Computed values

K2NaLiNb4O8 (P-3m1) by r2SCAN+rVV10 -> magnetic moment per formula unit 0.00 μB
TlY(TeO3)2 (P21/c) by r²SCAN -> magnetic moment per formula unit 0.00 μB
Ac3ZnGe (C2/m) by r²SCAN -> magnetic moment per formula unit 0.7 μB
BaMnP (P4/nmm) by v2-sregTM (remark: other calculations of this phase find no net moment) -> magnetic moment per formula unit 1.60 μB
NbTeS (R3m) by r2SCAN+rVV10 (remark: the magnetic order is undecided) -> magnetic moment per formula unit 0.79 μB
Na2LiAlF6 (C2/c) by r2SCAN+rVV10 -> magnetic moment per formula unit 0.00 μB
SrMg15B144N16 (R3m) by r²SCAN -> magnetic moment per formula unit 0.00 μB
ThPtCd (Pnma) by r²SCAN -> magnetic moment per formula unit 0.00 μB
Ge15P8Te3Br (Pm-3n) by r2SCAN+rVV10 -> magnetic moment per formula unit 0.00 μB
Bi2CdS4 (C2/m) by r2SCAN+rVV10 -> magnetic moment per formula unit 0.00 μB
alpha-ThSi2-type lanthanum digermanide by r2SCAN+rVV10 -> magnetic moment per formula unit 0.00 μB
CsIr4Ga2Si2 (P4/mmm) by r²SCAN -> magnetic moment per formula unit 0.00 μB
Li2CuGe (P4/nmm) by r²SCAN -> magnetic moment per formula unit 0.00 μB
Mg2Rh5SiB2 (P4/mbm) by r²SCAN -> magnetic moment per formula unit 0.00 μB
LaFeCo2 (R-3m) by WC (remark: other calculations of this phase find no net moment) -> magnetic moment per formula unit 3.73 μB
Pd2Ga (Pnma) by LDA -> magnetic moment per formula unit 0.00 μB